Computed values

Q: What does GW (G₀W₀@PBE) give for HfSnO<sub>4</sub> (Cmmm, no. 65)?
A: The calculated band gap is 4.0 eV.

Q: What does PBEsol with the coupling to phonons give for RhGaGe (F-43m)?
A: The Sommerfeld coefficient γ is 15.34 mJ/(mol K²).

Task: estimate the a learned potential, harmonic, on a structure that the potential relaxed and DFT didn't result for KLiSO<sub>4</sub> (P3, no. 143).
Answer: lowest optical phonon at Γ (negative if imaginary) by a learned potential 66 cm⁻¹, highest phonon at Γ without the LO shift by a learned potential 1231 cm⁻¹, lowest phonon among the waves that double the cell (negative if imaginary) by a learned potential -27 cm⁻¹, most imaginary phonon (negative, or 0 if there is none) by a learned potential -27 cm⁻¹ and top of the phonon spectrum by a learned potential 1278 cm⁻¹

Q: What does r2SCAN+rVV10 give for Ba<sub>2</sub>IrO<sub>4</sub> (I4/mmm, no. 139) (remark: the magnetic order is undecided)?
A: The net moment is 0.1 μB per atom.

Q: What does PBE give for B20 PtAl (remark: doubtful: it includes the strain energy of another functional's geometry)?
A: The energy of formation is -1.0 eV per atom.
In the lab, it shows a formation enthalpy of -47.95 kcal/mol (298 K).

Q: What does r2SCAN+D3(BJ) give for Cd2AsI (P3m1) (remark: doubtful: it includes the strain energy of another functional's geometry)?
A: The energy of formation is -0.4 eV per atom.

Q: What does HSE06 give for Ba<sub>2</sub>B<sub>3</sub>S<sub>6</sub>Br (P-1, no. 2)?
A: The energy of formation is -1.2 eV per atom.

Q: What does r2SCAN+rVV10 give for HfNbTe (P4/nmm, no. 129)?
A: The density is 9.55 g/cm³, the cohesive energy is 5.87 eV/atom and the states at Fermi level is 0.723 per eV per atom.